Computed values

6H-Ba4O9Ta2 (P63/m, No. 176) (+2.4% strain applied along the [1-100] axis) was studied in LC-ωPBE, where its theoretical VBM–CBM gap equals 10.96 eV.
La4NiSn3 (Pmm2, No. 25) was studied in DFT-r2SCAN, where its theoretical VBM–CBM gap equals 0.00 eV.
Within DFT-r2SCAN, BaGaPt4 (F-43m, No. 216) is found to have a theoretical VBM–CBM gap of 0.00 eV.
Al2NP (Pmn21, No. 31) (6 GPa) was studied in DFT-HSE06, where its theoretical VBM–CBM gap equals 1.05 eV.
Within LDA (VWN), GaHfTiZn (I-4m2, No. 119) is found to have a theoretical VBM–CBM gap of 0.00 eV.
In the lab, Nb2O5 (phase not stated) shows a band gap of 3.4 eV (n-type). Nb2O5 (Pnma, No. 62) was studied in DFT-HSE06, where its theoretical VBM–CBM gap equals 3.82 eV.
AlSe (R3m, No. 160) was studied in DFT-HSE06, where its theoretical VBM–CBM gap equals 2.41 eV.
The (001) surface plane of Cl4Cs2Mg (I4/mmm, No. 139) (d_slab = 8.4 Å) was studied in DFT-PBEsol, where its theoretical VBM–CBM gap equals 4.80 eV.
Within DFT-HSE06, TiIrMgAl (F-43m) is found to have a theoretical VBM–CBM gap of 1.65 eV.
CHfInV (P-3m1, No. 164) (fixed TiVInC cell) was studied in DFT-HSE06, where its theoretical VBM–CBM gap equals 0.00 eV.
Within DFT-HSE06, AgCl6Rb4 (P4/mnc, No. 128) is found to have a theoretical VBM–CBM gap of 1.31 eV.
Na3O8RuTl3 (C2/m, No. 12) was studied in DFT-HSE06, where its theoretical VBM–CBM gap equals 0.90 eV.